First-principles data

- Mn₃Cr₂Ge₃O₁₂ garnet: harmonic phonons (r²SCAN+U, with PBEsol+U's Born charges) square root of the one-axis MSD of oxygen atoms at 298 K calculated with r²SCAN+U 0.082 angstrom, average phonon frequency of O (r2SCAN+U) 464 cm-1